Calculations on AuMg2Li3O6 (C2/m) with r²SCAN yield a nearest neighbours (Au–O) of 2.01 Å, a nearest neighbours (Li–O) of 2.08 Å and a nearest neighbours (Mg–O) of 2.08 Å.
Calculations on KInH (R-3m) with HSE06 yield a calculated band gap with spin-orbit coupling of 0.00 eV.
Calculations on rhombohedral copper aluminum oxide (01-12) covered by cubic YNiBi(100) with r2SCAN+rVV10 with HSE06 band edges yield a valence offset (film less substrate) of 2.33 eV and a conduction offset (film less substrate) of -0.95 eV.
Calculations on NbTaBaO6 (Cm) (uniaxial strain ∥ [001]: +1.5%, transverse dimensions constant) with RS-DDH yield a calculated band gap of 6.08 eV.